Calculated properties

| Crystal | Space group | Case | Method | Wad on MgO(001) (MLIP energies and relaxed geometry, no DFT relaxation) [J m-2] | Wetting ratio with MgO(001) from a machine-learned potential (structure relaxed with that potential, not with DFT) | Interfacial energy with MgO(001) from a machine-learning potential (structure relaxed with the potential, not DFT) [J m-2] |
|---|---|---|---|---|---|---|
| Y7Rh3 | P63mc | partner: MgO(001) | a learned potential, on a structure that it relaxed and DFT didn't | 0.61 | 0.24 | 1.81 |